{"compound": "orthorhombic Rb2CoPd2S4", "space_group": "Fmmm", "method": "r2SCAN+rVV10", "cell volume [Å³]": 846.0, "number of atoms in the cell": 36}